First-principles data

* Cu<sub>2</sub>K<sub>4</sub>STe<sub>2</sub> (C2/c, No. 15), Ni<sub>Cu</sub> defect: r²SCAN, against HSE06's band edges peak energy of the acceptor's emission 1.77 eV, defect's classical barrier to capture 1.93 eV